First-principles data

## Ir3Bi2S2 [R-3m]
r²SCAN, intrinsic part, bands filled at 300 K results
intrinsic spin Hall conductivity calculated with r²SCAN: 521 ħ/e S/cm
r2SCAN spin Hall conductivity with spin polarization parallel to the spin current: 546 ħ/e S/cm